DFT results

When orthorhombic Ca₂Cu (Pnma) is calculated with optB88-vdW, the net moment per formula unit is 0.00 μB.
When tetragonal Zr₂GeSiSe₂ (P4̄m2) is calculated with PBEsol, the net moment per formula unit is 0.00 μB.
When cubic PtIn₇GeO₈ (F4̄3m) is calculated with r²SCAN, the net moment per formula unit is 0.00 μB.
We ran r2SCAN+D4 on Cr₂AlC MAX phase (remark: in its own antiferromagnetic order) and found that its net moment per formula unit is 0.00 μB.
When Ti2Co2Ir2ZnIn (P-4m2) is calculated with r²SCAN, the net moment per formula unit is 0.00 μB.
We ran PBEsol on hexagonal VWSe₂Te₂ (P6̄m2) (remark: another spin order may be lower) and found that its net moment per formula unit is 0.96 μB.
We ran revPBE on rhombohedral CoF₃ (R3̄c) (remark: other calculations of this phase find no net moment) and found that its net moment per formula unit is 2.19 μB.
We ran r²SCAN on hexagonal YPdIn (P6̄2m) and found that its net moment per formula unit is 0.00 μB.